DFT results

When Sn2GeSe3 in P3m1 is calculated with r2SCAN+rVV10, the volume of the unit cell (Z = 1) is 153.7 Å³. When Rb2LiFeF6 in P-3m1 is calculated with SevenNet-0 (machine-learned potential), the cell volume V (10 atoms) is 163.6 Å³ and the volume per atom is 16.36 Å³. When Ni2CuAl5 in P2 is calculated with DFT-r2SCAN, the unit cell volume is 105.1 Å³ and the number of atoms in the cell is 8. When NaPSe3 in C2/m is calculated with DFT-PBEsol, the unit cell volume (Z = 4) is 498.7 Å³ and the volume per atom is 24.94 Å³. When C2F6Te in P21/m is calculated with rev-vdW-DF2, the unit cell volume is 267.4 Å³ and the number of atoms in the cell is 18. When magnesium boron nitride in P4/mmm is calculated with DFT-HSE06, the volume of the conventional unit cell is 74.38 Å³ and the number of formula units Z is 1. When In2GaAlP4 in Pm is calculated with LAK, the cell volume is 189.9 Å³ and the number of formula units Z is 1. We ran DFT-r2SCAN on Bi2ReO6 in I4/mmm and found that its unit cell volume (18 atoms) is 234.9 Å³. When LiMg14Ni4TcO20 in P2/m is calculated with r2SCAN+U, the cell volume V (Z = 2) is 741.6 Å³. When TlMo2F7 in I4/mmm is calculated with DFT-r2SCAN, the conventional cell volume (Z = 2) is 278.0 Å³. We ran SevenNet-0 (machine-learned potential) on In3Sb2As in P3m1 and found that its unit cell volume (Z = 1) is 205.1 Å³. When Ca4La6IrPd39Al10 in Pmmm is calculated with DFT-r2SCAN, the unit cell volume is 1004 Å³ and the number of formula units Z is 1. When rock salt silver bromide in Fm-3m is calculated with PET-OMAD-S (machine-learned potential), the unit cell volume is 182.9 Å³ and the number of atoms in the cell is 8. When Ti2CuAl in Amm2 is calculated with DFT-HSE06, the conventional cell volume (8 atoms) is 124.3 Å³. We ran PET-OMat-S (machine-learned potential) on YScIn2Al8N12 in Cm and found that its conventional cell volume is 584.3 Å³ and its number of formula units Z is 2. When TiIn3 in Imm2 is calculated with DFT-PBEsol, the cell volume is 168.4 Å³, the number of atoms in the cell is 8 and the volume per atom is 21.05 Å³. We ran MACE-MPA-0 (machine-learned potential) on Si4S7O in P1 and found that its volume of the conventional unit cell (Z = 1) is 266.8 Å³ and its volume per atom is 22.23 Å³. We ran r2SCAN+rVV10 on 2H-WSeS in P63mc and found that its volume of the unit cell (Z = 2) is 115.8 Å³. When SrCu5P2 in Immm is calculated with DFT-r2SCAN, the cell volume (Z = 2) is 239.4 Å³ and the volume per atom is 14.96 Å³. We ran DFT-r2SCAN on Cs11Sb3O13 in P1 and found that its unit-cell volume is 756.0 Å³ and its number of formula units Z is 1. We ran DFT-r2SCAN on Co12Ni9Te4 in Pmm2 and found that its unit cell volume (25 atoms) is 339.5 Å³. We ran DFT-HSE06 on Ba2PdO2 in I4/mmm and found that its volume of the conventional unit cell (Z = 2) is 202.4 Å³. We ran DFT-PBE on Ag2Sn2Se3 in Cm and found that its volume of the unit cell is 358.0 Å³ and its number of formula units Z is 2. When ScTiSi in P4/nmm is calculated with DFT-r2SCAN, the unit cell volume (Z = 2) is 109.2 Å³.